DFT results

CaLaNiO₄ in I4mm / r2SCAN+rVV10 / conventional cell volume (Z = 2): 170.5 Å³
Ba₂Sr₄N₃H₃ in Cm / r2SCAN+rVV10 / conventional cell volume (Z = 2): 497.3 Å³
Li2CaNb2O7 in Imm2 / r2SCAN / conventional cell volume (24 atoms): 280.6 Å³ / volume per atom: 11.69 Å³
C₄H₁₂CuN₂O₄ in P2₁/c / HSE06+D3 / conventional cell volume (Z = 2): 381.3 Å³
zinc-blende HgSe in F-43m / vdW-DF-cx / conventional cell volume: 228.8 Å³ / number of atoms in the cell: 8
ZnSc₃N₂ in P6₃/mmc / r2SCAN / conventional cell volume (12 atoms): 171.6 Å³ / volume per atom: 14.30 Å³
ZrTiO₄ (zirconium titanate) in I4₁/a / CHGNet 0.3.0+D3(BJ) (machine-learned potential) / conventional cell volume: 260.5 Å³ / number of atoms in the cell: 24
LiBi₃O₄At₂ in Amm2 / HSE06 / conventional cell volume: 436.2 Å³ / number of atoms in the cell: 20